First-principles data

Formula	Space group	Functional	Result
Ba2MnGe2OS6	P-421m	r2SCAN	volume of the unit cell (24 atoms) 616.3 Å³; volume per atom 25.68 Å³
tetragonal SrB2C2	P4/mbm	r2SCAN+rVV10	volume of the unit cell 118.1 Å³; number of atoms in the cell 10
La2In3Bi3	Pmmm	r2SCAN+rVV10	volume of the unit cell (Z = 1) 231.0 Å³
hexagonal Zr2Ir2InAl	P-6m2	PBEsol	volume of the unit cell 103.2 Å³; number of atoms in the cell 6
cubic Ag15P4S16Cl3	I-43d	r2SCAN	volume of the unit cell 3320 Å³; number of atoms in the cell 152; volume per atom 21.84 Å³
Cd2Zn4S5Te	P3	PBEsol	volume of the unit cell 267.2 Å³; number of formula units Z 1
VTcGa	P4/mmm	r2SCAN	volume of the unit cell (Z = 2) 84.90 Å³
monoclinic Pt6Si5	P21/m	r2SCAN+rVV10	volume of the unit cell (22 atoms) 333.5 Å³
Ni6Ga2Si	P-62m	PBE	volume of the unit cell (Z = 1) 104.9 Å³; volume per atom 11.65 Å³
monoclinic Ba3AcSb3	Cc	r2SCAN+rVV10	volume of the unit cell (Z = 4) 1108 Å³
trigonal B6N3AsP2	P31m	MACE-MPA-0 (machine-learned potential)	volume of the unit cell 112.0 Å³; number of formula units Z 1
tetragonal KLaTi2O6	P4/mmm	r2SCAN	volume of the unit cell (10 atoms) 119.2 Å³
tetragonal CeZnGeO	P4/nmm	r2SCAN	volume of the unit cell 139.4 Å³; number of formula units Z 2
hexagonal BaCaNH	P63mc	PBEsol+D3	volume of the unit cell (8 atoms) 148.6 Å³; volume per atom 18.57 Å³
trigonal In2AlP2As	P3m1	PBE	volume of the unit cell 152.5 Å³; number of formula units Z 1
Ca3Sc4O9	R32	r2SCAN	volume of the unit cell (hexagonal axes) 619.7 Å³; number of formula units Z 3